amorphous Ga–O (40 at.% Ga and 60 at.% O), oxygen vacancy (V_O)
functional: hybrid DFT (HSE06)
remark: this method failed its lab check; a learned potential made the glass
standard deviation over sites of the transition level above valence band (+2/+1): 0.61 eV
standard deviation over sites of the transition level above valence band (+1/0): 0.41 eV
standard deviation over sites of the transition level above valence band (+2/0): 0.48 eV

amorphous Sc–O (40 at.% Sc and 60 at.% O), titanium substituting for scandium (Ti_Sc)
functional: hybrid DFT (HSE06)
remark: this method failed its lab check; a learned potential made the glass
standard deviation over sites of the transition level above valence band (+1/0): 0.19 eV
standard deviation over sites of the transition level above valence band (0/-1): 0.18 eV

amorphous Hf–O (33.3 at.% Hf and 66.7 at.% O), zirconium substituting for hafnium (Zr_Hf)
functional: hybrid DFT (HSE06)
remark: this method failed its lab check; a learned potential made the glass; the carrier often lies away from the defect
standard deviation over sites of the transition level above valence band (+1/0): 0.16 eV
standard deviation over sites of the transition level above valence band (0/-1): 0.14 eV

amorphous In–Ga–Zn–O (14.3 at.% In, 14.3 at.% Ga, 14.3 at.% Zn and 57.1 at.% O), carbon substituting for gallium (C_Ga)
functional: hybrid DFT (HSE06)
remark: this method failed its lab check; a learned potential made the glass; often metastable
standard deviation over sites of the transition level above valence band (+1/-1): 0.20 eV

amorphous GeO2, Si on Ge's site
functional: hybrid DFT (HSE06)
remark: this method failed its lab check; a learned potential made the glass; only 3 of 6 sites gave a value; often metastable; the carrier often lies away from the defect
standard deviation over sites of the transition level above valence band (0/-1): 0.20 eV

amorphous La–O (40 at.% La and 60 at.% O), zirconium substituting for lanthanum (Zr_La)
functional: hybrid DFT (HSE06)
remark: this method failed its lab check; a learned potential made the glass; the carrier often lies away from the defect
standard deviation over sites of the transition level above valence band (+1/0): 0.31 eV
standard deviation over sites of the transition level above valence band (0/-1): 0.15 eV
standard deviation over sites of the transition level above valence band (+1/-1): 0.17 eV

amorphous Si–O (33.3 at.% Si and 66.7 at.% O), hydrogen substituting for oxygen (H_O)
functional: hybrid DFT (HSE06)
remark: this method failed its lab check; a learned potential made the glass; HSE06 spreads holes too much in silica
standard deviation over sites of the transition level above valence band (+1/0): 0.40 eV
standard deviation over sites of the transition level above valence band (0/-1): 0.37 eV
standard deviation over sites of the transition level above valence band (+1/-1): 0.13 eV

amorphous SnO2, interstitial Cu
functional: hybrid DFT (HSE06)
remark: this method failed its lab check; a learned potential made the glass
standard deviation over sites of the transition level above valence band (+3/+2): 0.34 eV

amorphous In–O (40 at.% In and 60 at.% O), palladium substituting for indium (Pd_In)
functional: hybrid DFT (HSE06)
remark: this method failed its lab check; a learned potential made the glass
standard deviation over sites of the transition level above valence band (+1/0): 0.29 eV
standard deviation over sites of the transition level above valence band (0/-1): 0.22 eV

amorphous Hf–Si–O (16.7 at.% Hf, 16.7 at.% Si and 66.7 at.% O), arsenic substituting for silicon (As_Si)
functional: hybrid DFT (HSE06)
remark: this method failed its lab check; a learned potential made the glass
standard deviation over sites of the transition level above valence band (+1/0): 0.47 eV
standard deviation over sites of the transition level above valence band (0/-1): 0.49 eV
standard deviation over sites of the transition level above valence band (+1/-1): 0.41 eV

amorphous Al–Si–O (25 at.% Al, 12.5 at.% Si and 62.5 at.% O), indium substituting for aluminum (In_Al)
functional: hybrid DFT (HSE06)
remark: this method failed its lab check; a learned potential made the glass; HSE06 spreads holes too much in silica; the carrier often lies away from the defect
standard deviation over sites of the transition level above valence band (+1/0): 0.35 eV

amorphous Zr–O (33.3 at.% Zr and 66.7 at.% O), thallium substituting for zirconium (Tl_Zr)
functional: hybrid DFT (HSE06)
remark: this method failed its lab check; a learned potential made the glass
standard deviation over sites of the transition level above valence band (0/-1): 0.26 eV
standard deviation over sites of the transition level above valence band (-1/-2): 0.57 eV
standard deviation over sites of the transition level above valence band (-2/-3): 0.40 eV
standard deviation over sites of the transition level above valence band (-1/-3): 0.42 eV

amorphous Nb–O (28.6 at.% Nb and 71.4 at.% O), fluorine substituting for oxygen (F_O)
functional: hybrid DFT (HSE06)
remark: this method failed its lab check; a learned potential made the glass
standard deviation over sites of the transition level above valence band (+1/0): 0.18 eV
standard deviation over sites of the transition level above valence band (0/-1): 0.11 eV

amorphous Si–N–O (40 at.% Si, 40 at.% N and 20 at.% O), arsenic substituting for oxygen (As_O)
functional: hybrid DFT (HSE06)
remark: this method failed its lab check in oxides; a learned potential made the glass
standard deviation over sites of the transition level above valence band (+1/0): 0.59 eV
standard deviation over sites of the transition level above valence band (0/-1): 0.54 eV
standard deviation over sites of the transition level above valence band (+1/-1): 0.53 eV

amorphous Zr–Al–O (18.2 at.% Zr, 18.2 at.% Al and 63.6 at.% O), arsenic substituting for aluminum (As_Al)
functional: hybrid DFT (HSE06)
remark: this method failed its lab check; a learned potential made the glass
standard deviation over sites of the transition level above valence band (+2/+1): 0.44 eV
standard deviation over sites of the transition level above valence band (+1/0): 0.35 eV
standard deviation over sites of the transition level above valence band (0/-1): 0.46 eV
standard deviation over sites of the transition level above valence band (+2/0): 0.24 eV

amorphous Al–O (40 at.% Al and 60 at.% O), bromine interstitial (Br_i)
functional: hybrid DFT (HSE06)
remark: this method failed its lab check; a learned potential made the glass
standard deviation over sites of the transition level above valence band (+1/0): 0.18 eV
standard deviation over sites of the transition level above valence band (0/-1): 0.27 eV
standard deviation over sites of the transition level above valence band (+1/-1): 0.11 eV